1. (SF3)(BF4) (P6_3mc, hexagonal): r2SCAN+rVV10 volume of the conventional unit cell (18 atoms) 276.8 Å³
2. WMoSi4 (P4/mmm, tetragonal): r²SCAN volume of the unit cell 80.31 Å³, number of formula units Z 1
3. WRh3 (Pm-3m, cubic): HSEsol unit cell volume (Z = 1) 54.38 Å³, volume per atom 13.60 Å³
4. TaW3S5Te3 (P3m1): rev-vdW-DF2 volume of the conventional unit cell 250.4 Å³, number of atoms in the cell 12
5. MoTe2 (P-6m2, hexagonal): rVV10 cell volume V (12 atoms) 321.7 Å³
6. Fr2MoAgCl6 (Fm-3m, cubic): r2SCANh cell volume V 1146 Å³, number of atoms in the cell 40
7. TaRuRhGa (F-43m, cubic): TPSS unit cell volume 236.7 Å³, number of atoms in the cell 16, volume per atom 14.79 Å³
8. CdSn4S5 (I4): GGA-PBEsol unit cell volume (Z = 2) 460.8 Å³
9. V9Mn8Fe2 (I4/mmm, tetragonal): r²SCAN unit cell volume (Z = 2) 495.1 Å³, volume per atom 13.03 Å³
10. CsCl-type TiRu: r²SCAN cell volume (Z = 1) 28.92 Å³, volume per atom 14.46 Å³
11. ordered CdS0.6Se0.4 (Immm, orthorhombic): r²SCAN unit cell volume (20 atoms) 427.0 Å³, volume per atom 21.35 Å³
12. B1-MoN (Fm-3m): GGA-PBEsol unit-cell volume (8 atoms) 79.10 Å³